1. Ba$_{2}$Bi$_{2}$O$_{2}$S$_{3}$ (C2/m, no. 12), 300 K: r2SCAN+rVV10 50% thermal conductivity accumulation frequency at 100 nm grain size 56 cm^-1, 90% thermal conductivity accumulation frequency at 100 nm grain size 218 cm^-1
2. Sr2Ca3Sb4 (P21/c), at 300 K: r2SCAN+rVV10 50% thermal conductivity accumulation frequency at 100 nm grain size 39 cm^-1, 90% thermal conductivity accumulation frequency at 100 nm grain size 100 cm^-1
3. Sr2NBr (R-3m), at 300 K: DFT-r2SCAN 50% thermal conductivity accumulation frequency at 100 nm grain size 76 cm^-1, 90% thermal conductivity accumulation frequency at 100 nm grain size 143 cm^-1
4. SrSnB2S6 (R-3), at 300 K: DFT-r2SCAN 50% thermal conductivity accumulation frequency at 100 nm grain size 49 cm^-1, 90% thermal conductivity accumulation frequency at 100 nm grain size 126 cm^-1
5. Ti$_{2}$S (Pnnm, no. 58), 300 K: DFT-r2SCAN 50% thermal conductivity accumulation frequency at 100 nm grain size 130 cm^-1, 90% thermal conductivity accumulation frequency at 100 nm grain size 211 cm^-1
6. Ca$_{2}$NbWO$_{6}$ (P2$_{1}$/c, no. 14), 600 K: r2SCAN+U 50% thermal conductivity accumulation frequency at 100 nm grain size 79 cm^-1, 90% thermal conductivity accumulation frequency at 100 nm grain size 277 cm^-1
7. AgAlSiO$_{4}$ (I-4, no. 82), 300 K: DFT-r2SCAN 50% thermal conductivity accumulation frequency at 100 nm grain size 142 cm^-1, 90% thermal conductivity accumulation frequency at 100 nm grain size 391 cm^-1
8. FeSeS (P2$_{1}$/c, no. 14), 300 K: DFT-r2SCAN 50% thermal conductivity accumulation frequency at 100 nm grain size 127 cm^-1, 90% thermal conductivity accumulation frequency at 100 nm grain size 243 cm^-1
9. RuTa$_{2}$O$_{7}$F (Cmmm, no. 65), 300 K: DFT-r2SCAN 50% thermal conductivity accumulation frequency at 100 nm grain size 107 cm^-1, 90% thermal conductivity accumulation frequency at 100 nm grain size 300 cm^-1
10. KCdSb (P4/nmm, no. 129), 300 K: r2SCAN+rVV10 50% thermal conductivity accumulation frequency at 100 nm grain size 44 cm^-1, 90% thermal conductivity accumulation frequency at 100 nm grain size 115 cm^-1
11. Mg2CdZnO4 (I-42m), at 300 K: DFT-r2SCAN 50% thermal conductivity accumulation frequency at 100 nm grain size 135 cm^-1, 90% thermal conductivity accumulation frequency at 100 nm grain size 263 cm^-1
12. CdAl4P4Se (R3m), at 300 K: DFT-r2SCAN 50% thermal conductivity accumulation frequency at 100 nm grain size 138 cm^-1, 90% thermal conductivity accumulation frequency at 100 nm grain size 283 cm^-1
13. SrAgAs (P6$_{3}$/mmc, no. 194), 300 K: DFT-r2SCAN 50% thermal conductivity accumulation frequency at 100 nm grain size 58 cm^-1, 90% thermal conductivity accumulation frequency at 100 nm grain size 105 cm^-1
14. CoAsS (P213), at 300 K: DFT-r2SCAN 50% thermal conductivity accumulation frequency at 100 nm grain size 124 cm^-1, 90% thermal conductivity accumulation frequency at 100 nm grain size 211 cm^-1
15. ScAlTeO$_{6}$ (P-31c, no. 163), 600 K: DFT-r2SCAN 50% thermal conductivity accumulation frequency at 100 nm grain size 116 cm^-1, 90% thermal conductivity accumulation frequency at 100 nm grain size 311 cm^-1
16. Li6CuB4O10 (P-1), at a temperature of 600 K: DFT-r2SCAN 50% thermal conductivity accumulation frequency at 100 nm grain size 82 cm^-1, 90% thermal conductivity accumulation frequency at 100 nm grain size 375 cm^-1